Computed values

When Zr2FeNi3 (R-3m) is calculated with r2SCAN meta-GGA, the width of hyperbolic range is 0.00 eV and the mean interband ε2 from 800 to 2500 nm is 52. When trigonal Zn2Cu3Pd4 (P-3m1, trigonal) is calculated with r2SCAN meta-GGA, the unscreened plasma energy of free electrons is 6.38 eV, the least unscreened plasma energy over polarisations is 6.03 eV, the plasmonic quality −ε1/ε2 at 633 nm is 0.74, the sunlight absorbed by an opaque piece is 32 %, the daylight through a 10 nm film is 31 % and the width of hyperbolic range is 0.00 eV. We ran r2SCAN meta-GGA on monoclinic Ni2Y6N (P21/c, monoclinic) and found that its nearest neighbours (Y–N) is 2.40 Å and its nearest neighbours (Y–Ni) is 2.72 Å. When a dilute As solute in tetragonal Rh2ThGe2 (I4/mmm, tetragonal) is calculated with r2SCAN meta-GGA (remark: it replaces Ge; with a chemical potential of -0.73 eV for the replaced atom), the heat of solution from its element is -0.81 eV.